Task: estimate the r2SCAN result for tricopper silicide in C2/m, monoclinic.
Answer: V_zz(Si) -1.73 ×10²¹ V/m² and electric field gradient asymmetry η at the silicon nucleus 0.99

Task: estimate the r2SCAN+rVV10 result for BaAtCl in Pnma, orthorhombic.
Answer: V_zz(Ba) 1.85 ×10²¹ V/m², electric field gradient asymmetry η at the barium nucleus 0.14, Ba NQCC (absolute value) 10.5 MHz, maximum barium nuclear quadrupole resonance (NQR) frequency 5.29 MHz, V_zz(At) -15.5 ×10²¹ V/m² and electric field gradient asymmetry η at the astatine nucleus 0.03

Q: What does r2SCAN give for CuPd6Te in C2/m, monoclinic?
A: The V_zz(Cu) is 0.91 ×10²¹ V/m², the electric field gradient asymmetry η at the copper nucleus is 0.29, the Cu NQCC (absolute value) is 4.83 MHz, the maximum copper nuclear quadrupole resonance (NQR) frequency is 2.45 MHz, the V_zz(Te) is -6.33 ×10²¹ V/m² and the electric field gradient asymmetry η at the tellurium nucleus is 0.02.

Task: estimate the r2SCAN result for SnCdCaO4 in Imma, orthorhombic.
Answer: V_zz(Ca) -2.27 ×10²¹ V/m², electric field gradient asymmetry η at the calcium nucleus 0.66, Ca NQCC (absolute value) 2.24 MHz, maximum calcium nuclear quadrupole resonance (NQR) frequency 0.458 MHz, V_zz(Cd) 11.3 ×10²¹ V/m² and electric field gradient asymmetry η at the cadmium nucleus 0.41

Task: estimate the r2SCAN+rVV10 result for BaP2S6 in C2/c, monoclinic.
Answer: V_zz(Ba) 4.80 ×10²¹ V/m², electric field gradient asymmetry η at the barium nucleus 0.18, Ba NQCC (absolute value) 27.4 MHz, maximum barium nuclear quadrupole resonance (NQR) frequency 13.8 MHz, V_zz(P) -4.16 ×10²¹ V/m² and electric field gradient asymmetry η at the phosphorus nucleus 0.67

Q: What does r2SCAN give for Y5Ir2Pd in I4/mcm?
A: The V_zz(Pd) is -3.69 ×10²¹ V/m², the electric field gradient asymmetry η at the palladium nucleus is 0.00, the Pd NQCC (absolute value) is 58.9 MHz and the maximum palladium nuclear quadrupole resonance (NQR) frequency is 17.7 MHz.

Q: What does r2SCAN give for FeSrOSe in Cmc21, orthorhombic?
A: The V_zz(O) is 3.38 ×10²¹ V/m², the electric field gradient asymmetry η at the oxygen nucleus is 0.37, the O NQCC (absolute value) is 2.09 MHz, the maximum oxygen nuclear quadrupole resonance (NQR) frequency is 0.612 MHz, the V_zz(Se) is -6.39 ×10²¹ V/m² and the electric field gradient asymmetry η at the selenium nucleus is 0.88.

Task: estimate the r2SCAN result for Pb4O(BO3)(PO4) in P21/c.
Answer: V_zz(B) 2.67 ×10²¹ V/m², electric field gradient asymmetry η at the boron nucleus 0.11, B NQCC (absolute value) 2.62 MHz, maximum boron nuclear quadrupole resonance (NQR) frequency 1.31 MHz, V_zz(P) 0.34 ×10²¹ V/m² and electric field gradient asymmetry η at the phosphorus nucleus 0.76

Q: What does r2SCAN give for Co6ScAs4 in P-6m2, hexagonal?
A: The V_zz(Sc) is -1.49 ×10²¹ V/m², the electric field gradient asymmetry η at the scandium nucleus is 0.04, the Sc NQCC (absolute value) is 7.92 MHz and the maximum scandium nuclear quadrupole resonance (NQR) frequency is 1.70 MHz.

Q: What does r2SCAN+rVV10 give for InBeRbI4 in P21/m, monoclinic?
A: The V_zz(Rb) is 1.05 ×10²¹ V/m², the electric field gradient asymmetry η at the rubidium nucleus is 0.67, the Rb NQCC (absolute value) is 3.39 MHz, the maximum rubidium nuclear quadrupole resonance (NQR) frequency is 1.82 MHz, the V_zz(Be) is 0.057 ×10²¹ V/m² and the electric field gradient asymmetry η at the beryllium nucleus is 0.79.

Task: estimate the r2SCAN result for ThNaKF6 in P-3, trigonal.
Answer: V_zz(K) -0.22 ×10²¹ V/m², electric field gradient asymmetry η at the potassium nucleus 0.00, K NQCC (absolute value) 0.314 MHz, maximum potassium nuclear quadrupole resonance (NQR) frequency 0.157 MHz, V_zz(Na) 1.59 ×10²¹ V/m² and electric field gradient asymmetry η at the sodium nucleus 0.00

Q: What does r2SCAN give for K2Rh2SnO6 in C2/m?
A: The V_zz(Sn) is 10.7 ×10²¹ V/m² and the electric field gradient asymmetry η at the tin nucleus is 0.02.

Task: estimate the r2SCAN result for Ir12Hf3Sc in P4/mmm, tetragonal.
Answer: V_zz(Sc) 0.23 ×10²¹ V/m², electric field gradient asymmetry η at the scandium nucleus 0.00, Sc NQCC (absolute value) 1.24 MHz and maximum scandium nuclear quadrupole resonance (NQR) frequency 0.265 MHz

Task: estimate the r2SCAN result for Cu2HfY in P4/mmm, tetragonal.
Answer: V_zz(Cu) -1.83 ×10²¹ V/m², electric field gradient asymmetry η at the copper nucleus 0.00, Cu NQCC (absolute value) 9.72 MHz and maximum copper nuclear quadrupole resonance (NQR) frequency 4.86 MHz

Q: What does r2SCAN give for Ta2CaRa3O9 in P-3m1, trigonal?
A: The V_zz(Ca) is -1.10 ×10²¹ V/m², the electric field gradient asymmetry η at the calcium nucleus is 0.00, the Ca NQCC (absolute value) is 1.09 MHz, the maximum calcium nuclear quadrupole resonance (NQR) frequency is 0.233 MHz, the V_zz(Ta) is 4.54 ×10²¹ V/m² and the electric field gradient asymmetry η at the tantalum nucleus is 0.00.

Task: estimate the r2SCAN result for Y2Ni3ZnGa4 in P-4m2.
Answer: V_zz(Y) 4.21 ×10²¹ V/m², electric field gradient asymmetry η at the yttrium nucleus 0.22, V_zz(Zn) -0.13 ×10²¹ V/m², electric field gradient asymmetry η at the zinc nucleus 0.00, Zn NQCC (absolute value) 0.381 MHz and maximum zinc nuclear quadrupole resonance (NQR) frequency 0.114 MHz

Task: estimate the r2SCAN result for Ca2LaSn in P4/mmm.
Answer: V_zz(Sn) 8.42 ×10²¹ V/m² and electric field gradient asymmetry η at the tin nucleus 0.00

Q: What does r2SCAN+U give for CrBiCa2O6 in Cmc21, orthorhombic?
A: The V_zz(Ca) is -2.82 ×10²¹ V/m², the electric field gradient asymmetry η at the calcium nucleus is 0.94, the Ca NQCC (absolute value) is 2.78 MHz, the maximum calcium nuclear quadrupole resonance (NQR) frequency is 0.539 MHz, the V_zz(Bi) is -30.9 ×10²¹ V/m² and the electric field gradient asymmetry η at the bismuth nucleus is 0.22.

Q: What does r2SCAN give for Al2FeMn in Pmmm, orthorhombic?
A: The V_zz(Mn) is 2.47 ×10²¹ V/m², the electric field gradient asymmetry η at the manganese nucleus is 0.05, the Mn NQCC (absolute value) is 19.7 MHz, the maximum manganese nuclear quadrupole resonance (NQR) frequency is 5.91 MHz, the V_zz(Fe) is -2.49 ×10²¹ V/m² and the electric field gradient asymmetry η at the iron nucleus is 0.11.

Task: estimate the r2SCAN result for Ti12Sb3Te in Pmmm, orthorhombic.
Answer: V_zz(Te) -0.79 ×10²¹ V/m² and electric field gradient asymmetry η at the tellurium nucleus 0.15

Task: estimate the r2SCAN+U result for RuNiLaRaO6 in I-4, tetragonal.
Answer: V_zz(Ni) 1.18 ×10²¹ V/m², electric field gradient asymmetry η at the nickel nucleus 0.43, Ni NQCC (absolute value) 4.64 MHz, maximum nickel nuclear quadrupole resonance (NQR) frequency 2.39 MHz, V_zz(Ru) 1.06 ×10²¹ V/m² and electric field gradient asymmetry η at the ruthenium nucleus 0.17

Q: What does r2SCAN give for AgRuY3 in C2/m, monoclinic?
A: The V_zz(Ru) is 13.6 ×10²¹ V/m², the electric field gradient asymmetry η at the ruthenium nucleus is 0.71, the Ru NQCC (absolute value) is 151 MHz, the maximum ruthenium nuclear quadrupole resonance (NQR) frequency is 41.9 MHz, the V_zz(Ag) is 4.85 ×10²¹ V/m² and the electric field gradient asymmetry η at the silver nucleus is 0.43.

Q: What does r2SCAN give for Fe6LuGe6 in P6/mmm, hexagonal?
A: The V_zz(Lu) is -2.05 ×10²¹ V/m², the electric field gradient asymmetry η at the lutetium nucleus is 0.00, the Lu NQCC (absolute value) is 173 MHz, the maximum lutetium nuclear quadrupole resonance (NQR) frequency is 37.1 MHz, the V_zz(Fe) is -3.13 ×10²¹ V/m² and the electric field gradient asymmetry η at the iron nucleus is 0.87.

Q: What does r2SCAN give for La8Si5Bi in I-4, tetragonal?
A: The V_zz(Bi) is 13.1 ×10²¹ V/m², the electric field gradient asymmetry η at the bismuth nucleus is 0.00, the Bi NQCC (absolute value) is 133 MHz and the maximum bismuth nuclear quadrupole resonance (NQR) frequency is 22.2 MHz.

Task: estimate the r2SCAN result for Rh2Sc in Fd-3m, cubic.
Answer: V_zz(Sc) 0.00 ×10²¹ V/m², V_zz(Rh) -4.69 ×10²¹ V/m² and electric field gradient asymmetry η at the rhodium nucleus 0.00

Q: What does r2SCAN give for Cu2LuGdGe2 in P3m1, trigonal?
A: The V_zz(Gd) is -2.48 ×10²¹ V/m², the electric field gradient asymmetry η at the gadolinium nucleus is 0.00, the Gd NQCC (absolute value) is 76.1 MHz, the maximum gadolinium nuclear quadrupole resonance (NQR) frequency is 38.0 MHz, the V_zz(Lu) is -2.10 ×10²¹ V/m² and the electric field gradient asymmetry η at the lutetium nucleus is 0.00.

Task: estimate the r2SCAN result for Y12Zn6Sn in Im-3.
Answer: V_zz(Sn) 0.00 ×10²¹ V/m²

Task: estimate the r2SCAN+rVV10 result for Sr6SbP3 in P21/m.
Answer: V_zz(Sb) -4.43 ×10²¹ V/m², electric field gradient asymmetry η at the antimony nucleus 0.81, Sb NQCC (absolute value) 58.1 MHz and maximum antimony nuclear quadrupole resonance (NQR) frequency 15.9 MHz

Task: estimate the r2SCAN result for ZnLaPO in P4/nmm, tetragonal.
Answer: V_zz(La) 8.15 ×10²¹ V/m², electric field gradient asymmetry η at the lanthanum nucleus 0.00, La NQCC (absolute value) 40.6 MHz, maximum lanthanum nuclear quadrupole resonance (NQR) frequency 8.69 MHz, V_zz(Zn) -0.40 ×10²¹ V/m² and electric field gradient asymmetry η at the zinc nucleus 0.00

Task: estimate the r2SCAN+rVV10 result for δ-rubidium lead iodide.
Answer: V_zz(Rb) 0.63 ×10²¹ V/m², electric field gradient asymmetry η at the rubidium nucleus 0.75, Rb NQCC (absolute value) 2.03 MHz, maximum rubidium nuclear quadrupole resonance (NQR) frequency 1.11 MHz, V_zz(Pb) -8.69 ×10²¹ V/m² and electric field gradient asymmetry η at the lead nucleus 0.55

Task: estimate the r2SCAN result for Rh2S3 in Pbcn.
Answer: V_zz(Rh) 2.05 ×10²¹ V/m² and electric field gradient asymmetry η at the rhodium nucleus 0.83

Q: What does r2SCAN+U give for FeCu2O4 in I41/amd, tetragonal?
A: The V_zz(Cu) is -13.8 ×10²¹ V/m², the electric field gradient asymmetry η at the copper nucleus is 0.12, the Cu NQCC (absolute value) is 73.6 MHz, the maximum copper nuclear quadrupole resonance (NQR) frequency is 36.9 MHz, the V_zz(Fe) is -3.08 ×10²¹ V/m² and the electric field gradient asymmetry η at the iron nucleus is 0.00.